{"formula": "PdV", "sg": "Pmma, #51", "xc": "rMS-RPBEl", "volume of the conventional unit cell [Å³]": 55.70, "number of atoms in the cell": 4, "volume per atom [Å³]": 13.93}